Calculated properties

Crystal & Space group & Case & Theory & Calculated band gap [eV] \\
\hline
AuAg4 & R-3m & (10-11) surface, 4.9 Å film & PBEsol & 0.00 \\
Sc2NaCuO4 & R-3m & 1 + 1 superlattice & HSE06 & 1.75 \\
W(Te$_{1-x}$Se$_{x}$)$_{2}$ (x = 0.3665) & P6$_{3}$/mmc & random solid solution & HSE06 & 1.37 \\
Ba$_{2}$CaReO$_{6}$ & I4/m & (100)-oriented surface, slab thickness = 11.8 Å & r2SCAN & 0.00 \\